Cs3IO5 (Cmcm) by DFT-r2SCAN → mean Cs Bader volume 34.3 Å³, mean I Bader volume 10.9 Å³, mean O Bader volume 17.1 Å³
Sr₂SiS₄ (P2₁/m, #11), (0 0 1) slab, outermost layer Sr, subsurface S by DFT-r2SCAN → out-of-plane displacement of outer strontium atoms (positive away from the slab centre) -0.41 Å
Na2HfSi2O7 (P-1), Hf vacancy, in the growth that favours it most by r²SCAN with HSE06 band edges → defect formation energy at mid-gap 3.47 eV
Cu6InSn (P-6m2), 1 + 1 superlattice by DFT-PBEsol → density of electronic states g(E) within roughly 0.4 eV on either side of the Fermi level 0.293 states/eV per atom